Calculated properties

CaHfCu10 in Pmmm, #47 by r2SCAN → magnitude of CQ(Hf) 1614 MHz, maximum hafnium nuclear quadrupole resonance (NQR) frequency 342 MHz
Mg2HfZr3N6 in C2/m, #12 by r2SCAN → magnitude of CQ(Hf) 164 MHz, maximum hafnium nuclear quadrupole resonance (NQR) frequency 34.3 MHz
ScNi2Ge in P63/mmc, #194 by r2SCAN → magnitude of CQ(Ni) 12.4 MHz, maximum nickel nuclear quadrupole resonance (NQR) frequency 6.20 MHz, electric field gradient Vzz at Ge 11.8 ×10²¹ V/m², EFG asymmetry parameter η at the Ge site 0.00, magnitude of CQ(Ge) 55.9 MHz, maximum germanium nuclear quadrupole resonance (NQR) frequency 9.32 MHz
Cu2MnO4 in I41/amd, #141 by r2SCAN+U → magnitude of CQ(Mn) 9.43 MHz, maximum manganese nuclear quadrupole resonance (NQR) frequency 2.83 MHz, electric field gradient Vzz at O -10.7 ×10²¹ V/m², EFG asymmetry parameter η at the O site 0.04, magnitude of CQ(O) 6.61 MHz, maximum oxygen nuclear quadrupole resonance (NQR) frequency 1.98 MHz
Ni8GaB2 in C2/m, #12 by r2SCAN → magnitude of CQ(B) 0.344 MHz, maximum boron nuclear quadrupole resonance (NQR) frequency 0.182 MHz
BaSrRhZn in R3m, #160 by r2SCAN+rVV10 → magnitude of CQ(Sr) 9.59 MHz, maximum strontium nuclear quadrupole resonance (NQR) frequency 1.60 MHz, electric field gradient Vzz at Rh 5.69 ×10²¹ V/m², EFG asymmetry parameter η at the Rh site 0.00, electric field gradient Vzz at Zn 8.00 ×10²¹ V/m², EFG asymmetry parameter η at the Zn site 0.00
NbNi3Al2 in P4/mmm, #123 by r2SCAN → magnitude of CQ(Al) 0.506 MHz, maximum aluminum nuclear quadrupole resonance (NQR) frequency 0.152 MHz
Sr3LuRhO6 in R-3c, #167 by r2SCAN → magnitude of CQ(O) 4.79 MHz, maximum oxygen nuclear quadrupole resonance (NQR) frequency 1.43 MHz
BaZnIn in P-6m2, #187 by r2SCAN → magnitude of CQ(Zn) 33.4 MHz, maximum zinc nuclear quadrupole resonance (NQR) frequency 10.0 MHz, electric field gradient Vzz at In 15.5 ×10²¹ V/m², EFG asymmetry parameter η at the In site 0.00, magnitude of CQ(In) 289 MHz, maximum indium nuclear quadrupole resonance (NQR) frequency 48.1 MHz
Cr2GaN in P63/mmc by r2SCAN → magnitude of CQ(Ga) 50.2 MHz, maximum gallium nuclear quadrupole resonance (NQR) frequency 25.2 MHz, electric field gradient Vzz at N 0.66 ×10²¹ V/m², EFG asymmetry parameter η at the N site 0.14, magnitude of CQ(N) 0.327 MHz, maximum nitrogen nuclear quadrupole resonance (NQR) frequency 0.257 MHz
Cs4CuSb2Br12 in C2/m, #12 by r2SCAN+U+rVV10 → magnitude of CQ(Sb) 43.5 MHz, maximum antimony nuclear quadrupole resonance (NQR) frequency 12.6 MHz
HfReSi in P-62m, #189 by r2SCAN → magnitude of CQ(Re) 880 MHz, maximum rhenium nuclear quadrupole resonance (NQR) frequency 264 MHz